DFT (r2SCAN) gives Ba4SrIn (No. 123) a shear modulus of 7.9 GPa, a Young's modulus of 19.3 GPa, a Poisson ratio of 0.23, a density of 3.70 g/cm³, a hydrostatic bulk modulus of 12.0 GPa and a universal anisotropy index of 0.05.
DFT (r2SCAN) gives Zn2SnSiN4 (Pmn21) a mean phonon frequency (Zn) of 187 cm-1, a mean phonon frequency (Sn) of 190 cm-1, a mean phonon frequency (Si) of 513 cm-1 and a mean phonon frequency (N) of 587 cm-1.
DFT (PBEsol) predicts that Ga3AlNAs3 (Pmm2) has a density of states within about 0.2 eV of the Fermi level of 0.037 states/eV per atom.
DFT (r2SCAN) predicts that Cu4GaSn (No. 63) has a permittivity at 633 nm (ε1) of -16 and a permittivity at 633 nm (ε2) of 16.
HSE06+SOC gives conduction-band electrons in Na4OBr2 (No. 139) a Seebeck coefficient at 300 K (doping 1e+18 per cm³) of -354 μV/K, a Seebeck coefficient at 300 K (doping 1e+19 per cm³) of -169 μV/K and a Seebeck coefficient at 300 K (doping 1e+20 per cm³) of -48 μV/K.
DFT (r2SCAN) predicts that LuCdPO (No. 166) has a hole mass (harmonic mean over directions) of 0.423 m_e.
DFT (r2SCAN) predicts that Sc4Se5S (No. 12) has a mean on site force constant (Sc) of 113 N/m, a mean on site force constant (Se) of 105 N/m and a mean on site force constant (S) of 88 N/m.
r2SCAN+rVV10 predicts that glassy 47.7ZnO–16.3In2O3–27.9SnO2–8.1WO3 (mol%) (remark: a learned potential made the glass) has a mean Born charge (In) of 3.30 e, a mean Born charge (O) of -2.07 e, a mean Born charge (Sn) of 3.98 e, a mean Born charge (W) of 5.41 e and a mean Born charge (Zn) of 2.18 e.
DFT (r2SCAN) predicts that La2MnPd3Ge4 (P-4m2) has a resistivity times mean free path along worst axis of 87.7 ×10⁻¹⁶ Ω m².
DFT (r2SCAN) gives Ge(111) with an IrSi overlayer an interface energy of 1.12 J/m².
r2SCAN+rVV10 predicts that C4H6F4O2 (No. 14) has a hole mass (at 20° from [101]) of 2.7 m_e and a hole mass (along b) of 42 m_e.
r2SCAN+U predicts that SmBiAl2Mo2O12 (P21) (remark: 4f levels left out) has a calculated band gap of 2.27 eV.